Compound & Space group & Theory & Result \\
\hline
K4Se5S & Cm & r2SCAN+D3(BJ) & unit-cell volume 590.1 Å³; number of formula units Z 2; volume per atom 29.51 Å³ \\
Fe3Co & P4/mmm & DFT-PBE & cell volume (Z = 1) 46.15 Å³; volume per atom 11.54 Å³ \\
Ba2TeF2 & I4/mmm & DFT-r2SCAN & conventional cell volume (Z = 2) 269.3 Å³ \\
RbNa2H3 & Immm & DFT-PBEsol & unit cell volume (Z = 2) 215.9 Å³; volume per atom 17.99 Å³ \\
HfZrWIr & F-43m & DFT (LDA) & conventional cell volume (Z = 4) 271.8 Å³ \\
BiAs3Se2Te4 & Imm2 & MACE-MPA-0 (machine-learned potential) & unit-cell volume 554.6 Å³; number of formula units Z 2 \\
antifluorite rubidium sulphide & Fm-3m & DFT-PBEsol & unit-cell volume (Z = 4) 451.5 Å³ \\
V9O8Cl2 & R-3m & r2SCAN+rVV10 & volume of the conventional unit cell (hexagonal axes) 633.8 Å³; number of atoms in the cell 57; volume per atom 11.12 Å³ \\